{"compound": "SrZrO3/KNbO3, strained to SrSn0.75Ti0.25O3 (001)", "method": "a dielectric-dependent hybrid+SOC", "hole barrier from the first layer into the second [eV]": -0.531, "calculated first layer's gap [eV]": 5.869, "calculated second layer's gap [eV]": 2.866}
{"compound": "Ge0.875Sn0.125/Si0.96875Sn0.03125, strained to Si0.875Sn0.125 (110)", "method": "HSE06+SOC", "hole barrier from the first layer into the second [eV]": 0.960, "calculated first layer's gap [eV]": 0.150, "calculated second layer's gap [eV]": 0.925}